{"formula": "SrCuSn", "sg": "P-6m2", "xc": "DFT-r2SCAN", "unscreened plasma energy of free electrons [eV]": 4.65, "least unscreened plasma energy over polarisations [eV]": 4.20, "lowest plasmon [eV]": 2.03, "width of clear window above plasmon [eV]": 0.00, "plasmonic quality −ε1/ε2 at 633 nm": 0.35, "sunlight absorbed by an opaque piece [%]": 43}
{"formula": "ordered Ta0.5Nb0.5Au", "sg": "Cmm2, orthorhombic", "xc": "DFT-r2SCAN", "unscreened plasma energy of free electrons [eV]": 6.20, "least unscreened plasma energy over polarisations [eV]": 4.95, "lowest plasmon [eV]": 13.59, "plasmonic quality −ε1/ε2 at 633 nm": 0.11, "sunlight absorbed by an opaque piece [%]": 36, "daylight through a 10 nm film [%]": 20}
{"formula": "Sc3Ag4Al4", "sg": "Immm, orthorhombic", "xc": "DFT-r2SCAN", "unscreened plasma energy of free electrons [eV]": 4.04, "least unscreened plasma energy over polarisations [eV]": 2.50, "lowest plasmon [eV]": 12.59, "plasmonic quality −ε1/ε2 at 633 nm": 0.33, "sunlight absorbed by an opaque piece [%]": 41, "daylight through a 10 nm film [%]": 38}
{"formula": "1T-lithium titanium disulfide", "sg": "P-3m1, trigonal", "xc": "DFT-r2SCAN", "unscreened plasma energy of free electrons [eV]": 2.31, "least unscreened plasma energy over polarisations [eV]": 1.14, "lowest plasmon [eV]": 1.50, "width of clear window above plasmon [eV]": 0.64, "sunlight absorbed by an opaque piece [%]": 68, "daylight through a 10 nm film [%]": 72}